r2SCAN+rVV10 predicts that InBiSe (R-3m) has a unit cell volume (hexagonal axes) of 579.6 Å³, a number of atoms in the cell of 18 and a volume per atom of 32.20 Å³. HISS+SOC gives Cd4Se3Te (R3m) a unit cell volume (hexagonal axes, 24 atoms) of 719.0 Å³. HSE06 hybrid DFT gives AlCd3Pt4 (I4/mmm) a unit cell volume (16 atoms) of 261.9 Å³. PET-OMat-S (machine-learned potential) gives Gd2NiZn3 (Pmm2) a unit cell volume of 120.0 Å³ and a number of formula units Z of 1. TPSS gives VNbTiN3 (Imm2) a unit cell volume (Z = 2) of 118.6 Å³ and a volume per atom of 9.886 Å³. DFT (PBEsol) predicts that Bi2Ga2Tb5 (Cmce) has a unit cell volume of 963.0 Å³ and a number of formula units Z of 4. r2SCAN meta-GGA gives TiN (P63/mmc) a unit cell volume of 113.8 Å³, a number of formula units Z of 6 and a volume per atom of 9.480 Å³. PET-OMAD-S (machine-learned potential) predicts that MgCdGe2O6 (Pmn21) has a unit cell volume (20 atoms) of 196.9 Å³ and a volume per atom of 9.845 Å³. DFT (PBEsol) predicts that Pd2Ge (P63/mmc) has a unit cell volume (Z = 2) of 87.81 Å³. PBE+U gives CoNa2O2F (P-3m1) a unit cell volume (Z = 2) of 124.2 Å³. r2SCAN meta-GGA predicts that KBeB3O6 (R3) has a unit cell volume (hexagonal axes, Z = 3) of 410.5 Å³ and a volume per atom of 12.44 Å³. vdW-DF2 predicts that MgSrO2 (R-3m) has a unit cell volume (hexagonal axes) of 166.7 Å³, a number of atoms in the cell of 12 and a volume per atom of 13.89 Å³. MACE-MPA-0 (machine-learned potential) gives BSi2P (I-42d) a unit cell volume (Z = 4) of 240.4 Å³ and a volume per atom of 15.02 Å³. r2SCAN+rVV10 gives ZrSnB2O6 (R-3) a unit cell volume (hexagonal axes) of 360.3 Å³ and a number of atoms in the cell of 30. r2SCAN meta-GGA gives Nb2Ta6Zr (P-3m1) a unit cell volume (9 atoms) of 166.8 Å³. DFT (PBE) predicts that Ir11Er3B4 (P6/mmm) has a unit cell volume of 267.3 Å³ and a number of atoms in the cell of 18.